When ordered Zr₀.₅Ti₀.₅O₂ (space group I4̄m2) is calculated with DFT-PBE, the cell volume V is 158.0 Å³ and the number of atoms in the cell is 12.
We ran r²SCAN+rVV10 on K₂LaCo₄Ge₄ (space group I4/mmm) and found that its cell volume V is 438.2 Å³, its number of formula units Z is 2 and its volume per atom is 19.92 Å³.
We ran DFT-r2SCAN on BaAlGaPo₄ (space group I222) and found that its cell volume V is 539.2 Å³ and its number of atoms in the cell is 14.
We ran DFT-r2SCAN on ilmenite-type MgGeO3 (space group R-3) and found that its cell volume V (hexagonal axes) is 290.7 Å³ and its number of atoms in the cell is 30.